Calculated properties

Q: What does DFT-r2SCAN give for orthorhombic Lu<sub>2</sub>BaSe<sub>4</sub> (#63)?
A: The density is 6.79 g/cm³ and the cohesive energy is 5.17 eV/atom.
In experiments on Lu2BaSe4 (CaFe2O4 type, Pnma), the density is 6.97 g/cm³ (X-ray).

Q: What does r²SCAN+rVV10 give for monoclinic Be<sub>2</sub>Zn<sub>2</sub>MgTe<sub>5</sub> (#4)?
A: The density is 5.06 g/cm³, the energy above competing phases is 26 meV/atom and the cohesive energy is 3.13 eV/atom.